{"compound": "marcasite-type RuSb2", "space_group": "Pnnm", "system": "self-trapped hole", "method": "r²SCAN", "remark": "no self-trapped carrier was found", "polaron stabilization energy [eV]": 0.00}
{"compound": "tetradymite-type Bi₂Te₂Se", "space_group": "#166", "system": "small hole polaron", "method": "r²SCAN+rVV10", "remark": "no self-trapped carrier was found", "polaron stabilization energy [eV]": 0.00}
{"compound": "S₂I₂O₁₁", "space_group": "#14", "system": "small hole polaron", "method": "r²SCAN+rVV10", "polaron stabilization energy [eV]": 0.92, "energy level above the valence band maximum [eV]": 2.47, "strain energy of the distorted lattice [eV]": 1.55, "activation energy for hopping [eV]": 0.45}
{"compound": "Cu₂AlBS₄", "space_group": "#82", "system": "small hole polaron", "method": "r²SCAN", "remark": "no self-trapped carrier was found", "polaron stabilization energy [eV]": 0.00}
{"compound": "ordered MgTe₀.₂₅Se₀.₇₅", "space_group": "#160", "system": "electron trapped by its own lattice distortion", "method": "r²SCAN+rVV10", "remark": "no self-trapped carrier was found", "polaron stabilization energy [eV]": 0.00}
{"compound": "SrGeO3", "space_group": "P-1", "system": "self-trapped electron", "method": "r²SCAN", "polaron stabilization energy [eV]": 0.40, "depth of the level below the bottom of the conduction band [eV]": 2.77, "strain energy of the distorted lattice [eV]": 2.37}
{"compound": "ordered Zr₀.₅Ti₀.₅O₂", "space_group": "#13", "system": "small hole polaron", "method": "r²SCAN", "polaron stabilization energy [eV]": 0.42, "energy level above the valence band maximum [eV]": 1.36, "strain energy of the distorted lattice [eV]": 0.94}
{"compound": "AgMg₂AlSe₄", "space_group": "#121", "system": "electron trapped by its own lattice distortion", "method": "r²SCAN+rVV10", "remark": "no self-trapped carrier was found", "polaron stabilization energy [eV]": 0.00}
{"compound": "CdGa₄As₄S", "space_group": "#160", "system": "small hole polaron", "method": "r²SCAN", "remark": "no self-trapped carrier was found", "polaron stabilization energy [eV]": 0.00}
{"compound": "CsScMo2O8", "space_group": "P-3m1", "system": "self-trapped hole", "method": "r²SCAN", "polaron stabilization energy [eV]": 0.67, "energy level above the valence band maximum [eV]": 1.71, "strain energy of the distorted lattice [eV]": 1.04}
{"compound": "alpha-GaF₃", "system": "electron trapped by its own lattice distortion", "method": "r²SCAN", "remark": "no self-trapped carrier was found", "polaron stabilization energy [eV]": 0.00}
{"compound": "alpha-PbO2-type SnO2", "space_group": "Pbcn", "system": "self-trapped electron", "method": "r²SCAN", "remark": "no self-trapped carrier was found", "polaron stabilization energy [eV]": 0.00}